DFT results

## Cs1 F4 K3 (space group Pm-3m, no. 221)
PBEsol results
signed birefringence (n<sub>ε</sub> − n<sub>ω</sub>): 0.000

## NaCl-type BaS
LDA results
signed birefringence (n<sub>ε</sub> − n<sub>ω</sub>): 0.000

## HfO2 (space group P42/nmc)
PBE results
remark: doubtful
signed birefringence (n<sub>ε</sub> − n<sub>ω</sub>): -0.121

## zinc-blende CdTe (space group F-43m), at 6 GPa
PBEsol results
signed birefringence (n<sub>ε</sub> − n<sub>ω</sub>): 0.000

## K8 S3 Se1 (space group Pm-3m, no. 221)
PBEsol results
signed birefringence (n<sub>ε</sub> − n<sub>ω</sub>): 0.000